Simulation summary

Compound; Symmetry; Theory; Bulk modulus [GPa]
FeI; #216; r²SCAN+U+rVV10; 39